With HSE06+D3, we obtain for kesterite-type ZnCu2GeTe4 a unit cell volume (Z = 2) of 417.1 Å³.